{"formula": "monoclinic TlCoVCl6 (thallium cobalt vanadium chloride)", "sg": "C2, no. 5", "xc": "r2SCAN+U+rVV10", "electron mass (at 13° from the normal to the bc plane) [m_e]": 6.8, "electron mass (at 13° from c) [m_e]": 25, "electron mass (along b) [m_e]": 33}
{"formula": "tetragonal nickel chromite", "xc": "r2SCAN+U", "bulk over shear modulus": 3.00, "longitudinal sound speed [km/s]": 7.29, "transverse sound speed [km/s]": 3.50, "mean sound speed [km/s]": 3.94, "Debye temperature [K]": 538, "minimum lattice thermal conductivity [W/(m K)]": 1.7}
{"formula": "L12 PtCo3", "xc": "r²SCAN", "energy of formation [eV/atom]": -0.11}
{"formula": "orthorhombic UO2Br", "sg": "Cmcm, no. 63", "xc": "r2SCAN+rVV10 shifted to the HSE06 gap", "refractive index at 589 nm (along a)": 2.09, "refractive index at 589 nm (along b)": 2.16, "refractive index at 589 nm (along c)": 2.29}
{"formula": "orthorhombic Mn3(AsO4)(OH)4", "sg": "Pnma, no. 62", "xc": "r2SCAN+U", "net moment [μB/atom]": 0.00}
{"formula": "monoclinic GdMnTeO6", "sg": "C2/c, no. 15", "xc": "HSE06", "sizes of the largest moments within atomic spheres (Gd) [μB]": 6.88, "sizes of the largest moments within atomic spheres (Mn) [μB]": 3.35}
{"formula": "tetragonal intermetallic MnPd14Sn", "sg": "P4/mmm, no. 123", "case": "tin-119 Mössbauer spectra", "xc": "r²SCAN", "isomer shift against CaSnO3 or SnO2 (Sn) [mm/s]": 1.42, "quadrupole splitting (Sn) [mm/s]": 0.15, "field gradient Vzz (Sn) [×10²¹ V/m²]": -1.87, "field gradient's asymmetry (Sn)": 0.00}
{"formula": "tetragonal intermetallic IrCo2Al2Ga", "sg": "I4/mmm, no. 139", "xc": "PBEsol", "energy of formation [eV/atom]": -0.58}